Calculated properties

Within DFT-PBEsol, 2H-BP (thickness 10 µm, doping 2e15 cm⁻³) is found to have a mixing enthalpy ΔH_mix relative to the binaries of 7.2 meV atom⁻¹. 1e15 cm⁻³ doped Al3GaAs2Sb2 of thickness 0.96 µm was studied in DFT-PBEsol, where its mixing enthalpy ΔH_mix relative to the binaries equals 51.9 meV atom⁻¹.